[r2SCAN+rVV10] Sr3Pu2HfAs6 [C2/m, No. 12]: unit cell volume = 639.1 Å³, number of atoms in the cell = 24
[PET-OMat-S (machine-learned potential)] LaAlO3 [P-6m2]: unit cell volume = 83.66 Å³, number of formula units Z = 1, volume per atom = 16.73 Å³
[PW91] zinc-blende CdS: unit cell volume = 208.4 Å³, number of formula units Z = 4, volume per atom = 26.05 Å³
[PBE] Pt2LiZn [P4/mmm, No. 123]: unit cell volume = 54.88 Å³, number of atoms in the cell = 4
[HSEsol] RuCoPbO6 [P312] (remark: doubtful): unit cell volume (Z = 1) = 95.81 Å³, volume per atom = 10.65 Å³
[vdW-DF-C09] anti-CdCl2-type Y2C: unit cell volume (hexagonal axes) = 199.3 Å³, number of atoms in the cell = 9, volume per atom = 22.14 Å³
[optB88-vdW] CuGaCl4 [I-4, No. 82] (remark: doubtful: it relaxed to a cell whose proportions differ from the given one's by over 8%): unit cell volume = 288.4 Å³, number of formula units Z = 2
[PET-OMat-S (machine-learned potential)] HfTiC2 [P4/mmm, No. 123]: unit cell volume = 45.85 Å³, number of formula units Z = 1, volume per atom = 11.46 Å³